Computed values

[r2SCAN meta-GGA] SnHf3C [Pm-3m]: cell volume (5 atoms) = 91.19 Å³
[GGA-PBEsol] β-Ga2O3: unit cell volume (Z = 4) = 210.8 Å³, volume per atom = 10.54 Å³